Computed values

[r2SCAN+U] RaCuFeCmO₅ in P4mm, #99: net magnetic moment = 0.00 μB per formula unit